Calculated properties

Calculations on Mo3VHf2 (space group R-3m, No. 166) with GGA-PBE yield a density of 10.92 g/cm³, an energy above competing phases of -21 meV/atom, a cohesive energy of 6.36 eV/atom and a states at Fermi level of 0.61 per eV per atom.
With r²SCAN, we obtain for Ti6SiSb (space group Pm-3, No. 200) a density of 5.38 g/cm³, an energy above competing phases of 62 meV/atom, a cohesive energy of 4.84 eV/atom and a states at Fermi level of 1.13 per eV per atom.
Calculations on Zn15Mn2Ce2 (space group R-3m, No. 166) with r²SCAN yield a density of 7.40 g/cm³, an energy above competing phases of 10 meV/atom, a cohesive energy of 2.17 eV/atom and a states at Fermi level of 0.41 per eV per atom.
Calculations on cadmium diarsenate (Cd2As2O7) (space group Fd-3m, No. 227) with r²SCAN yield a density of 6.91 g/cm³, an energy above competing phases of 116 meV/atom, a cohesive energy of 3.84 eV/atom and a states at Fermi level of 0.06 per eV per atom.
Calculations on InTi2C MAX phase with r2SCAN+rVV10 yield a density of 6.21 g/cm³, an energy above competing phases of -41 meV/atom, a cohesive energy of 5.86 eV/atom and a states at Fermi level of 0.28 per eV per atom. When InTi2C (P63/mmc) is measured, the density is 6.19 g/cm³ (X-ray diffraction).
With r2SCAN+rVV10, we obtain for orthorhombic CsPbCl3 (space group Pnma) a density of 4.29 g/cm³, an energy above competing phases of 10 meV/atom and a cohesive energy of 3.39 eV/atom. Experimentally, CsPbCl3 (Pnma) has a density of 4.24 g/cm³ (orthorhombic, 298 K).
Calculations on BaMn2O9P2 (space group C2, No. 5) with r2SCAN+U yield a density of 4.03 g/cm³.
With r²SCAN, we obtain for Ba2BiInO6 (space group Fm-3m) a density of 7.61 g/cm³, an energy above competing phases of -29 meV/atom and a cohesive energy of 4.72 eV/atom.
With r2SCAN+rVV10, we obtain for CsI4 (space group P2_1/c, No. 14) a density of 4.66 g/cm³, an energy above competing phases of -7 meV/atom and a cohesive energy of 2.09 eV/atom.
With r²SCAN, we obtain for MnLi2N2 (space group P-4m2, No. 115) a density of 3.54 g/cm³, an energy above competing phases of 248 meV/atom, a cohesive energy of 3.58 eV/atom and a states at Fermi level of 0.46 per eV per atom.
With r²SCAN, we obtain for Ag3Sr2BaP3 (space group P6_3/mcm, No. 193) a density of 5.53 g/cm³, an energy above competing phases of 9 meV/atom and a cohesive energy of 3.59 eV/atom.
With r²SCAN, we obtain for KBiCl2F6 (space group P63/mmc) a density of 3.52 g/cm³, an energy above competing phases of 25 meV/atom and a cohesive energy of 3.01 eV/atom.
Calculations on CaSr2Br6 (space group R-3, No. 148) with r2SCAN+rVV10 yield a density of 3.66 g/cm³, an energy above competing phases of 45 meV/atom and a cohesive energy of 3.99 eV/atom.
Calculations on AuAgBaTe2 (space group Pnma, No. 62) with r2SCAN+rVV10 yield a density of 7.91 g/cm³ and a cohesive energy of 3.71 eV/atom.
With r²SCAN, we obtain for Pb2NaSbS4 (space group Fmm2, No. 42) a density of 5.53 g/cm³, an energy above competing phases of 11 meV/atom and a cohesive energy of 3.36 eV/atom.
With r²SCAN, we obtain for RbBr3 (space group I4/mcm) a density of 3.56 g/cm³ and a cohesive energy of 2.22 eV/atom.
Calculations on Rh6NaSi3B (space group P-6m2, No. 187) with r²SCAN yield a density of 8.19 g/cm³, a cohesive energy of 5.47 eV/atom and a states at Fermi level of 0.44 per eV per atom.
With GGA-PBE, we obtain for zinc-blende indium monoarsenide (space group F-43m, No. 216) a density of 5.32 g/cm³, an energy above competing phases of -203 meV/atom, a cohesive energy of 2.88 eV/atom and a states at Fermi level of 0.00 per eV per atom. Experimentally, InAs (F-43m) has a density of 5.667 g/cm³ (zincblende) and a cohesive energy of 145 kcal/mol.
With GGA-PBE, we obtain for USb2O6 (space group C2/m, No. 12) a density of 6.53 g/cm³, an energy above competing phases of -3 meV/atom and a cohesive energy of 5.46 eV/atom.
Calculations on Mn3B10 (space group C2/m, No. 12) with r²SCAN yield a density of 4.74 g/cm³, an energy above competing phases of 26 meV/atom, a cohesive energy of 5.74 eV/atom and a states at Fermi level of 0.08 per eV per atom.
With r2SCAN+rVV10, we obtain for Cd3LaTlSe5 (space group R3m, No. 160) a density of 6.00 g/cm³, an energy above competing phases of 18 meV/atom and a cohesive energy of 3.48 eV/atom.
With r²SCAN, we obtain for Sn2Ag2Sr (space group P4/nmm, No. 129) a density of 7.04 g/cm³, an energy above competing phases of 21 meV/atom, a cohesive energy of 3.17 eV/atom and a states at Fermi level of 0.39 per eV per atom.
With r2SCAN+rVV10, we obtain for Ba2OBr2 (space group Ibam, No. 72) a density of 4.83 g/cm³, an energy above competing phases of -29 meV/atom and a cohesive energy of 4.80 eV/atom.
With GGA-PBE, we obtain for SnNi2Hf2 (space group P4_2/mnm, No. 136) a density of 11.57 g/cm³, an energy above competing phases of 13 meV/atom, a cohesive energy of 5.66 eV/atom and a states at Fermi level of 0.47 per eV per atom.